According to HSE06 with spin-orbit coupling where it matters, at 300 K, cubic CsKS (space group #216) has a m*_DOS,h (HSE06) of 10.76 m0.
According to HSE06 with spin-orbit coupling where it matters, at 300 K, alpha-tin monosulfide has a m*_DOS,h (HSE06) of 1.02 m0 and a conduction-band DOS effective mass from HSE06 of 0.42 m0.
According to HSE06 with spin-orbit coupling where it matters, at 300 K, orthorhombic AlCdSSb (space group #29) (carriers: holes) has a m*_DOS,h (HSE06) of 1.13 m0.
According to HSE06 with spin-orbit coupling where it matters, at 300 K, chalcopyrite zinc silicon arsenide (space group #122) (carriers: holes) has a m*_DOS,h (HSE06) of 0.34 m0.